Formula	Space group	Case	Theory	Remark	Result
Ba3CdTa2O9	P-3m1	Li on Cd's site, in the growth that favours it most	r2SCAN with HSE06 band edges	further charges may be stable	charge-state -1 formation energy (EF at the VB maximum) 1.88 eV
BaBiSbO6	P-31c	N on O's site, in equilibrium with the phases into which the crystal would decompose	r2SCAN with HSE06 band edges	-	charge-state +3 formation energy (EF at the VB maximum) 2.32 eV; charge-state +2 formation energy (EF at the VB maximum) 2.97 eV; charge-state +1 formation energy (EF at the VB maximum) 4.47 eV; charge-state 0 formation energy (EF at the VB maximum) 6.61 eV; charge-state -1 formation energy (EF at the VB maximum) 9.02 eV
AGGS	No. 82	gallium antisite on the germanium site, in the growth that favours it most	r2SCAN with HSE06 band edges	further charges may be stable	charge-state +1 formation energy (EF at the VB maximum) 1.29 eV; charge-state 0 formation energy (EF at the VB maximum) 0.98 eV; charge-state -1 formation energy (EF at the VB maximum) 1.61 eV
6H-SiC	P63mc	Si vacancy, site 2b at 1/3 2/3 0.17, in the growth that favours it most	r2SCAN with HSE06 band edges	-	charge-state +2 formation energy (EF at the VB maximum) 3.10 eV; charge-state +1 formation energy (EF at the VB maximum) 4.54 eV; charge-state 0 formation energy (EF at the VB maximum) 6.99 eV; charge-state -1 formation energy (EF at the VB maximum) 8.38 eV; charge-state -2 formation energy (EF at the VB maximum) 10.98 eV; charge-state -3 formation energy (EF at the VB maximum) 13.99 eV
stannite CuZn2GaSe4	I-42m	Ga vacancy, in the growth that favours it most	r2SCAN with HSE06 band edges	further charges may be stable	charge-state +3 formation energy (EF at the VB maximum) 2.55 eV; charge-state +2 formation energy (EF at the VB maximum) 2.31 eV; charge-state +1 formation energy (EF at the VB maximum) 2.57 eV; charge-state -1 formation energy (EF at the VB maximum) 3.04 eV; charge-state -3 formation energy (EF at the VB maximum) 4.87 eV
ordered Sc0.125Al0.875N	No. 8	scandium antisite on the aluminum site, site 2a at 0.09 0 0.67, in the growth that favours it most	r2SCAN with HSE06 band edges	-	charge-state 0 formation energy (EF at the VB maximum) 0.99 eV; charge-state -1 formation energy (EF at the VB maximum) 6.42 eV; charge-state -2 formation energy (EF at the VB maximum) 12.17 eV
calcium aluminum arsenide (Ca3Al2As4)	No. 15	arsenic self-interstitial, in the growth that favours it most	r2SCAN with HSE06 band edges	-	charge-state +1 formation energy (EF at the VB maximum) 1.16 eV; charge-state 0 formation energy (EF at the VB maximum) 1.43 eV; charge-state -1 formation energy (EF at the VB maximum) 1.85 eV
MgGe2O5	P-1	Dy on Mg's site, in the growth that favours it most	r2SCAN with HSE06 band edges	further charges may be stable	charge-state +1 formation energy (EF at the VB maximum) -2.49 eV; charge-state -1 formation energy (EF at the VB maximum) 7.08 eV
Sr2RhSbO6	No. 14	rhodium antisite on the antimony site, in the growth that favours it most	r2SCAN with HSE06 band edges	further charges may be stable	charge-state -1 formation energy (EF at the VB maximum) 1.74 eV; charge-state -2 formation energy (EF at the VB maximum) 3.54 eV
CuHg2BS4	No. 82	lanthanum replacing mercury, site 2c at 0 0.5 0.25, in the growth that favours it most	r2SCAN with HSE06 band edges	-	charge-state +1 formation energy (EF at the VB maximum) 0.47 eV; charge-state 0 formation energy (EF at the VB maximum) 1.72 eV; charge-state -1 formation energy (EF at the VB maximum) 3.19 eV
silver metaphosphate	No. 14	lithium replacing silver, in the growth that favours it most	r2SCAN with HSE06 band edges	-	charge-state 0 formation energy (EF at the VB maximum) 0.52 eV
strontium calcium telluride (SrCa2Te3)	No. 71	tellurium self-interstitial, in the growth that favours it most	r2SCAN+rVV10 with HSE06 band edges	-	charge-state +2 formation energy (EF at the VB maximum) 2.01 eV; charge-state +1 formation energy (EF at the VB maximum) 1.88 eV; charge-state 0 formation energy (EF at the VB maximum) 1.98 eV; charge-state -1 formation energy (EF at the VB maximum) 4.64 eV; charge-state -2 formation energy (EF at the VB maximum) 7.17 eV
tetragonal lead titanate	No. 99	chlorine replacing oxygen, site 1b at 0.5 0.5 0.84, in the growth that favours it most	r2SCAN with HSE06 band edges	further charges may be stable	charge-state +1 formation energy (EF at the VB maximum) -0.27 eV; charge-state 0 formation energy (EF at the VB maximum) 2.33 eV
CuAu-ordered CuInS2	P-4m2	Dy on In's site, in the growth that favours it most	r2SCAN with HSE06 band edges	-	charge-state 0 formation energy (EF at the VB maximum) 0.93 eV
Ba2Hf3O8	C2/m	K on Ba's site, in the growth that favours it most	r2SCAN with HSE06 band edges	-	charge-state +1 formation energy (EF at the VB maximum) 0.69 eV; charge-state 0 formation energy (EF at the VB maximum) 1.03 eV; charge-state -1 formation energy (EF at the VB maximum) 2.20 eV
Ge3TeSe2	No. 156	selenium antisite on the germanium site, site 1b at 1/3 2/3 0.32, in the growth that favours it most	r2SCAN+rVV10 with HSE06 band edges	further charges may be stable	charge-state 0 formation energy (EF at the VB maximum) 1.28 eV; charge-state -2 formation energy (EF at the VB maximum) 1.57 eV